## Zr3TiCo3 (C2/m)
r2SCAN meta-GGA results
shear modulus: 39.5 GPa
Young's modulus: 108 GPa
Poisson ratio: 0.36
density: 7.20 g/cm³
hydrostatic bulk modulus: 131 GPa
universal anisotropy index: 0.77

## Sc2FeNiC (P4/mmm)
r2SCAN meta-GGA results
shear modulus: 69.5 GPa
Young's modulus: 175 GPa
Poisson ratio: 0.26
density: 4.90 g/cm³
hydrostatic bulk modulus: 122 GPa
universal anisotropy index: 1.2

## Ti4Co5Ni (P4/mmm)
r2SCAN meta-GGA results
shear modulus: 93.3 GPa
Young's modulus: 236 GPa
Poisson ratio: 0.26
density: 7.06 g/cm³
hydrostatic bulk modulus: 166 GPa
universal anisotropy index: 0.12

## Ti2CuAl3 (R-3m)
r2SCAN meta-GGA results
shear modulus: 93.4 GPa
Young's modulus: 225 GPa
Poisson ratio: 0.20
density: 4.40 g/cm³
hydrostatic bulk modulus: 127 GPa
universal anisotropy index: 0.04

## PdZnAl4 (I4_1/amd)
r2SCAN meta-GGA results
shear modulus: 48.8 GPa
Young's modulus: 126 GPa
Poisson ratio: 0.29
density: 4.52 g/cm³
hydrostatic bulk modulus: 100 GPa
universal anisotropy index: 0.30

## Sr2Pt6AlP (R-3m)
r2SCAN meta-GGA results
shear modulus: 28.1 GPa
Young's modulus: 78.3 GPa
Poisson ratio: 0.39
density: 11.5 g/cm³
hydrostatic bulk modulus: 123 GPa
universal anisotropy index: 1.1

## BaMgPdZn2 (Imm2)
r2SCAN meta-GGA results
shear modulus: 17.5 GPa
Young's modulus: 46.8 GPa
Poisson ratio: 0.34
density: 5.82 g/cm³
hydrostatic bulk modulus: 47.8 GPa
universal anisotropy index: 0.50

## La7Pt5 (C2/m)
r2SCAN meta-GGA results
shear modulus: 15 GPa
Young's modulus: 41 GPa

## ordered Mn3Ge0.5Si0.5 (P4/mmm)
r2SCAN meta-GGA results
shear modulus: 92.9 GPa
Young's modulus: 228 GPa
Poisson ratio: 0.23
density: 7.19 g/cm³
hydrostatic bulk modulus: 138 GPa
universal anisotropy index: 0.65

## Sc3Bi (I4/mmm)
r2SCAN meta-GGA results
shear modulus: 38.9 GPa
Young's modulus: 97.1 GPa
Poisson ratio: 0.25
density: 5.95 g/cm³
hydrostatic bulk modulus: 64.0 GPa
universal anisotropy index: 1.6

## Pd2Au3Sn2 (C2/m)
r2SCAN meta-GGA results
shear modulus: 21.5 GPa
Young's modulus: 60.8 GPa
Poisson ratio: 0.41
density: 13.5 g/cm³
hydrostatic bulk modulus: 110 GPa
universal anisotropy index: 2.7

## BaSrPt2Ga4 (Amm2)
r2SCAN meta-GGA results
shear modulus: 26.2 GPa
Young's modulus: 69.1 GPa
Poisson ratio: 0.32
density: 8.13 g/cm³
hydrostatic bulk modulus: 61.2 GPa
universal anisotropy index: 1.1

## Y5Sn3Se (P6_3/mcm)
r2SCAN meta-GGA results
shear modulus: 49.6 GPa
Young's modulus: 120 GPa
Poisson ratio: 0.21
density: 6.03 g/cm³
hydrostatic bulk modulus: 69.0 GPa
universal anisotropy index: 0.17

## tetragonal adamantane (C10H16)
r2SCAN+rVV10 results
shear modulus: 7.2 GPa
Young's modulus: 18.0 GPa
Poisson ratio: 0.24
density: 1.24 g/cm³
hydrostatic bulk modulus: 11.8 GPa
universal anisotropy index: 0.81

## GaSiO3 (P1)
r2SCAN meta-GGA results
shear modulus: 24 GPa
Young's modulus: 59 GPa

## Sc4HfCu5 (P4/mmm)
r2SCAN meta-GGA results
shear modulus: 44.7 GPa
Young's modulus: 117 GPa
Poisson ratio: 0.31
density: 6.63 g/cm³
hydrostatic bulk modulus: 102 GPa
universal anisotropy index: 0.21

## ErAl2 (Fd-3m)
r2SCAN meta-GGA results
shear modulus: 70.0 GPa
Young's modulus: 166 GPa
Poisson ratio: 0.19
density: 6.24 g/cm³
hydrostatic bulk modulus: 89.2 GPa
universal anisotropy index: 0.06
measured: density 6.203 g/cm³ (X-ray density)

## C5H6N2S (C2/c)
r2SCAN+rVV10 results
shear modulus: 6.7 GPa
Young's modulus: 17.4 GPa
Poisson ratio: 0.29
density: 1.50 g/cm³
hydrostatic bulk modulus: 13.0 GPa
universal anisotropy index: 4.1

## Li8Sm7Ge10 (Cmmm)
r2SCAN meta-GGA results
shear modulus: 52.6 GPa
Young's modulus: 125 GPa
Poisson ratio: 0.19
density: 6.17 g/cm³
hydrostatic bulk modulus: 65.9 GPa
universal anisotropy index: 0.31

## C20H19O4NS (P1)
r2SCAN+D4 results
shear modulus: 5 GPa
Young's modulus: 12 GPa

## NbMnB4 (P6/mmm)
r2SCAN meta-GGA results
shear modulus: 177 GPa
Young's modulus: 418 GPa

## GdPtSn (P-62m)
r2SCAN meta-GGA results
shear modulus: 56.5 GPa
Young's modulus: 146 GPa
Poisson ratio: 0.29
density: 11.8 g/cm³
hydrostatic bulk modulus: 116 GPa
universal anisotropy index: 0.15

## Gd7O12 (R-3)
r2SCAN meta-GGA results
shear modulus: 30.8 GPa
Young's modulus: 86.0 GPa
Poisson ratio: 0.40
density: 7.70 g/cm³
hydrostatic bulk modulus: 138 GPa
universal anisotropy index: 4.3

## Ba3Rh2O9 (R-3c)
r2SCAN meta-GGA results
shear modulus: 35.4 GPa
Young's modulus: 92.7 GPa
Poisson ratio: 0.31
density: 6.31 g/cm³
hydrostatic bulk modulus: 78.7 GPa
universal anisotropy index: 0.69

## AgGaSi2P4 (I-4)
r2SCAN+rVV10 results
shear modulus: 53 GPa
Young's modulus: 134 GPa

## IrAlSi (Cmce)
r2SCAN meta-GGA results
shear modulus: 114 GPa
Young's modulus: 281 GPa

## HfTiN (Pmn2_1)
r2SCAN meta-GGA results
shear modulus: 115 GPa
Young's modulus: 290 GPa
Poisson ratio: 0.26
density: 9.62 g/cm³
hydrostatic bulk modulus: 201 GPa
universal anisotropy index: 1.0

## Zr2NiP2 (P63/mmc)
r2SCAN meta-GGA results
shear modulus: 93.1 GPa
Young's modulus: 236 GPa
Poisson ratio: 0.27
density: 6.27 g/cm³
hydrostatic bulk modulus: 165 GPa
universal anisotropy index: 0.24

## Hf4AuGeN2 (P-6m2)
r2SCAN meta-GGA results
shear modulus: 89.9 GPa
Young's modulus: 232 GPa
Poisson ratio: 0.29
density: 13.5 g/cm³
hydrostatic bulk modulus: 186 GPa
universal anisotropy index: 0.06

## ScZr2Pd (I4/mmm)
r2SCAN meta-GGA results
shear modulus: 43.6 GPa
Young's modulus: 114 GPa
Poisson ratio: 0.31
density: 6.72 g/cm³
hydrostatic bulk modulus: 99.9 GPa
universal anisotropy index: 0.33

## Pt9ZnAl2 (P4/mmm)
r2SCAN meta-GGA results
shear modulus: 90.9 GPa
Young's modulus: 243 GPa
Poisson ratio: 0.33
density: 17.6 g/cm³
hydrostatic bulk modulus: 243 GPa
universal anisotropy index: 0.42

## SrAg2In (P6_3/mmc)
r2SCAN meta-GGA results
shear modulus: 20.3 GPa
Young's modulus: 51.6 GPa
Poisson ratio: 0.27
density: 6.65 g/cm³
hydrostatic bulk modulus: 30.7 GPa
universal anisotropy index: 1.3